Simulation summary

According to r²SCAN+rVV10, BaSrMgAs2 (Cmc21) has a vibrational entropy (50 K) of 26.0 J/(mol K), a vibrational entropy (100 K) of 74.0 J/(mol K), a vibrational entropy (200 K) of 145.5 J/(mol K), a vibrational entropy (298 K) of 192.0 J/(mol K), a vibrational entropy (600 K) of 277.0 J/(mol K) and a vibrational entropy (1000 K) of 340.5 J/(mol K). At the r²SCAN level, PbTeF6 (P21/c) shows a vibrational entropy (50 K) of 39.2 J/(mol K), a vibrational entropy (100 K) of 94.4 J/(mol K), a vibrational entropy (200 K) of 184.8 J/(mol K), a vibrational entropy (298 K) of 250.4 J/(mol K), a vibrational entropy (600 K) of 380.0 J/(mol K) and a vibrational entropy (1000 K) of 480.0 J/(mol K). At the r²SCAN+rVV10 level, matlockite-type BaBrF (P4/nmm) shows a vibrational entropy (50 K) of 16.5 J/(mol K), a vibrational entropy (100 K) of 45.6 J/(mol K), a vibrational entropy (200 K) of 88.2 J/(mol K), a vibrational entropy (298 K) of 115.8 J/(mol K), a vibrational entropy (600 K) of 166.8 J/(mol K) and a vibrational entropy (1000 K) of 204.9 J/(mol K). At the r²SCAN level, rhombohedral GdOF shows a vibrational entropy (50 K) of 4.5 J/(mol K), a vibrational entropy (100 K) of 18.3 J/(mol K), a vibrational entropy (200 K) of 47.4 J/(mol K), a vibrational entropy (298 K) of 70.8 J/(mol K), a vibrational entropy (600 K) of 118.5 J/(mol K) and a vibrational entropy (1000 K) of 155.7 J/(mol K). According to r²SCAN, Cu3AsS4 (P-43m) has a vibrational entropy (50 K) of 28.0 J/(mol K), a vibrational entropy (100 K) of 84.0 J/(mol K), a vibrational entropy (200 K) of 182.4 J/(mol K), a vibrational entropy (298 K) of 252.0 J/(mol K), a vibrational entropy (600 K) of 385.6 J/(mol K) and a vibrational entropy (1000 K) of 486.4 J/(mol K). In the lab, Cu3AsS4 (enargite, Pmn21) shows a standard entropy of 257.6 J/(mol K) (298.15 K). At the r²SCAN level, Na3MoO3F3 (R3) shows a vibrational entropy (50 K) of 16 J/(mol K), a vibrational entropy (100 K) of 61 J/(mol K), a vibrational entropy (200 K) of 157 J/(mol K), a vibrational entropy (298 K) of 233 J/(mol K), a vibrational entropy (600 K) of 387 J/(mol K) and a vibrational entropy (1000 K) of 510 J/(mol K). According to r²SCAN+rVV10, Sr6Te3SeS2 (C2/m) has a vibrational entropy (50 K) of 67 J/(mol K), a vibrational entropy (100 K) of 194 J/(mol K), a vibrational entropy (200 K) of 374 J/(mol K), a vibrational entropy (298 K) of 488 J/(mol K), a vibrational entropy (600 K) of 695 J/(mol K) and a vibrational entropy (1000 K) of 846 J/(mol K). According to r²SCAN, CaTiO3 (P21/c) has a vibrational entropy (50 K) of 4.5 J/(mol K), a vibrational entropy (100 K) of 19.5 J/(mol K), a vibrational entropy (200 K) of 57.5 J/(mol K), a vibrational entropy (298 K) of 91.5 J/(mol K), a vibrational entropy (600 K) of 166.0 J/(mol K) and a vibrational entropy (1000 K) of 226.5 J/(mol K). Measurements on CaTiO3 (Pnma) find a standard entropy of 93.8 J/(mol K) (298 K). At the r²SCAN level, YbClF (P4/nmm) shows a vibrational entropy (50 K) of 11.1 J/(mol K), a vibrational entropy (100 K) of 33.9 J/(mol K), a vibrational entropy (200 K) of 72.0 J/(mol K), a vibrational entropy (298 K) of 98.7 J/(mol K), a vibrational entropy (600 K) of 149.1 J/(mol K) and a vibrational entropy (1000 K) of 186.9 J/(mol K). At the r²SCAN level, BaSrF4 (I41/amd) shows a vibrational entropy (50 K) of 13.8 J/(mol K), a vibrational entropy (100 K) of 52.2 J/(mol K), a vibrational entropy (200 K) of 124.8 J/(mol K), a vibrational entropy (298 K) of 177.6 J/(mol K), a vibrational entropy (600 K) of 277.8 J/(mol K) and a vibrational entropy (1000 K) of 353.4 J/(mol K). At the r²SCAN level, CaV2O6 (C2/m) shows a vibrational entropy (50 K) of 13.5 J/(mol K), a vibrational entropy (100 K) of 46.8 J/(mol K), a vibrational entropy (200 K) of 117.0 J/(mol K), a vibrational entropy (298 K) of 175.5 J/(mol K), a vibrational entropy (600 K) of 305.1 J/(mol K) and a vibrational entropy (1000 K) of 412.2 J/(mol K). As measured, it has a standard entropy of 179.1 J/(mol K) (single crystal, 298 K). At the r²SCAN+rVV10 level, SrGaAlTe4 (P4/nbm) shows a vibrational entropy (50 K) of 53.2 J/(mol K), a vibrational entropy (100 K) of 126.7 J/(mol K), a vibrational entropy (200 K) of 227.5 J/(mol K), a vibrational entropy (298 K) of 292.6 J/(mol K), a vibrational entropy (600 K) of 411.6 J/(mol K) and a vibrational entropy (1000 K) of 500.5 J/(mol K). According to r²SCAN+rVV10, Mg4CdSe5 (P3m1) has a vibrational entropy (50 K) of 52 J/(mol K), a vibrational entropy (100 K) of 130 J/(mol K), a vibrational entropy (200 K) of 258 J/(mol K), a vibrational entropy (298 K) of 347 J/(mol K), a vibrational entropy (600 K) of 514 J/(mol K) and a vibrational entropy (1000 K) of 640 J/(mol K). At the r²SCAN level, Cs2LiVO4 (Cmc21) shows a vibrational entropy (50 K) of 37.6 J/(mol K), a vibrational entropy (100 K) of 88.8 J/(mol K), a vibrational entropy (200 K) of 167.2 J/(mol K), a vibrational entropy (298 K) of 225.6 J/(mol K), a vibrational entropy (600 K) of 347.2 J/(mol K) and a vibrational entropy (1000 K) of 444.0 J/(mol K). At the r²SCAN+rVV10 level, rocksalt BaTe (Fm-3m) shows a vibrational entropy (50 K) of 20.6 J/(mol K), a vibrational entropy (100 K) of 47.6 J/(mol K), a vibrational entropy (200 K) of 79.8 J/(mol K), a vibrational entropy (298 K) of 99.4 J/(mol K), a vibrational entropy (600 K) of 134.0 J/(mol K) and a vibrational entropy (1000 K) of 159.4 J/(mol K). As measured, it has a standard entropy of 99.6 J/(mol K) (298 K). According to r²SCAN+rVV10, HgMnTe2 (R3m) has a vibrational entropy (50 K) of 54.8 J/(mol K), a vibrational entropy (100 K) of 104.0 J/(mol K), a vibrational entropy (200 K) of 165.6 J/(mol K), a vibrational entropy (298 K) of 204.0 J/(mol K), a vibrational entropy (600 K) of 272.4 J/(mol K) and a vibrational entropy (1000 K) of 323.2 J/(mol K). According to r²SCAN, MgTiIn2 (P4/mmm) has a vibrational entropy (50 K) of 14.0 J/(mol K), a vibrational entropy (100 K) of 48.0 J/(mol K), a vibrational entropy (200 K) of 103.2 J/(mol K), a vibrational entropy (298 K) of 140.0 J/(mol K), a vibrational entropy (600 K) of 208.0 J/(mol K) and a vibrational entropy (1000 K) of 258.4 J/(mol K). At the r²SCAN level, Y6SeO12 (R-3) shows a vibrational entropy (50 K) of 17 J/(mol K), a vibrational entropy (100 K) of 78 J/(mol K), a vibrational entropy (200 K) of 226 J/(mol K), a vibrational entropy (298 K) of 357 J/(mol K), a vibrational entropy (600 K) of 646 J/(mol K) and a vibrational entropy (1000 K) of 878 J/(mol K). According to r²SCAN, FeCo6Al5 (Cmmm) has a vibrational entropy (50 K) of 6 J/(mol K), a vibrational entropy (100 K) of 47 J/(mol K), a vibrational entropy (200 K) of 163 J/(mol K), a vibrational entropy (298 K) of 259 J/(mol K), a vibrational entropy (600 K) of 452 J/(mol K) and a vibrational entropy (1000 K) of 602 J/(mol K). At the r²SCAN level, CsZn4As3 (P4/mmm) shows a vibrational entropy (50 K) of 60.0 J/(mol K), a vibrational entropy (100 K) of 146.4 J/(mol K), a vibrational entropy (200 K) of 264.8 J/(mol K), a vibrational entropy (298 K) of 340.0 J/(mol K), a vibrational entropy (600 K) of 477.6 J/(mol K) and a vibrational entropy (1000 K) of 578.4 J/(mol K). According to r²SCAN, Na3Ag3W2O6F6 (R-3) has a vibrational entropy (50 K) of 92 J/(mol K), a vibrational entropy (100 K) of 218 J/(mol K), a vibrational entropy (200 K) of 428 J/(mol K), a vibrational entropy (298 K) of 584 J/(mol K), a vibrational entropy (600 K) of 898 J/(mol K) and a vibrational entropy (1000 K) of 1144 J/(mol K). According to r²SCAN+rVV10, Cs2SnS3 (C2/m) has a vibrational entropy (50 K) of 59.4 J/(mol K), a vibrational entropy (100 K) of 122.4 J/(mol K), a vibrational entropy (200 K) of 205.8 J/(mol K), a vibrational entropy (298 K) of 261.0 J/(mol K), a vibrational entropy (600 K) of 361.8 J/(mol K) and a vibrational entropy (1000 K) of 438.0 J/(mol K). According to r²SCAN+U, CaNi2O3(O2) (Pmmn) has a vibrational entropy (50 K) of 8.0 J/(mol K), a vibrational entropy (100 K) of 32.0 J/(mol K), a vibrational entropy (200 K) of 91.2 J/(mol K), a vibrational entropy (298 K) of 144.8 J/(mol K), a vibrational entropy (600 K) of 263.2 J/(mol K) and a vibrational entropy (1000 K) of 360.0 J/(mol K). At the r²SCAN level, NaBa3NbO6 (R-3c) shows a vibrational entropy (50 K) of 26 J/(mol K), a vibrational entropy (100 K) of 89 J/(mol K), a vibrational entropy (200 K) of 205 J/(mol K), a vibrational entropy (298 K) of 293 J/(mol K), a vibrational entropy (600 K) of 468 J/(mol K) and a vibrational entropy (1000 K) of 604 J/(mol K). At the r²SCAN level, TlNdMo2O8 (P4/nnc) shows a vibrational entropy (50 K) of 46 J/(mol K), a vibrational entropy (100 K) of 112 J/(mol K), a vibrational entropy (200 K) of 224 J/(mol K), a vibrational entropy (298 K) of 310 J/(mol K), a vibrational entropy (600 K) of 487 J/(mol K) and a vibrational entropy (1000 K) of 632 J/(mol K). At the r²SCAN level, MnHC2O3 (P21/c) shows a vibrational entropy (50 K) of 8.4 J/(mol K), a vibrational entropy (100 K) of 29.4 J/(mol K), a vibrational entropy (200 K) of 72.1 J/(mol K), a vibrational entropy (298 K) of 108.5 J/(mol K), a vibrational entropy (600 K) of 193.2 J/(mol K) and a vibrational entropy (1000 K) of 267.4 J/(mol K). At the r²SCAN level, CuAl2O4 (Cm) shows a vibrational entropy (50 K) of 3.5 J/(mol K), a vibrational entropy (100 K) of 16.8 J/(mol K), a vibrational entropy (200 K) of 57.4 J/(mol K), a vibrational entropy (298 K) of 99.4 J/(mol K), a vibrational entropy (600 K) of 198.8 J/(mol K) and a vibrational entropy (1000 K) of 282.8 J/(mol K). Measurements on CuAl2O4 (Fd-3m) find a standard entropy of 111.3 J/(mol K) (298 K). According to r²SCAN, SrAlIO6 (P-31c) has a vibrational entropy (50 K) of 9.9 J/(mol K), a vibrational entropy (100 K) of 36.9 J/(mol K), a vibrational entropy (200 K) of 97.2 J/(mol K), a vibrational entropy (298 K) of 152.1 J/(mol K), a vibrational entropy (600 K) of 280.8 J/(mol K) and a vibrational entropy (1000 K) of 388.8 J/(mol K). According to r²SCAN, Cs2PaF7 (C2/c) has a vibrational entropy (50 K) of 54 J/(mol K), a vibrational entropy (100 K) of 128 J/(mol K), a vibrational entropy (200 K) of 247 J/(mol K), a vibrational entropy (298 K) of 332 J/(mol K), a vibrational entropy (600 K) of 496 J/(mol K) and a vibrational entropy (1000 K) of 621 J/(mol K). According to r²SCAN, alpha-UOF4 has a vibrational entropy (50 K) of 30.0 J/(mol K), a vibrational entropy (100 K) of 69.0 J/(mol K), a vibrational entropy (200 K) of 133.8 J/(mol K), a vibrational entropy (298 K) of 180.6 J/(mol K), a vibrational entropy (600 K) of 274.8 J/(mol K) and a vibrational entropy (1000 K) of 348.6 J/(mol K). At the r²SCAN+rVV10 level, Ba2SrTe3 (P-3m1) shows a vibrational entropy (50 K) of 55.8 J/(mol K), a vibrational entropy (100 K) of 134.4 J/(mol K), a vibrational entropy (200 K) of 231.0 J/(mol K), a vibrational entropy (298 K) of 289.2 J/(mol K), a vibrational entropy (600 K) of 393.0 J/(mol K) and a vibrational entropy (1000 K) of 469.2 J/(mol K). According to r²SCAN, ScPtSi (Pnma) has a vibrational entropy (50 K) of 8.4 J/(mol K), a vibrational entropy (100 K) of 28.5 J/(mol K), a vibrational entropy (200 K) of 64.5 J/(mol K), a vibrational entropy (298 K) of 90.6 J/(mol K), a vibrational entropy (600 K) of 140.4 J/(mol K) and a vibrational entropy (1000 K) of 177.9 J/(mol K).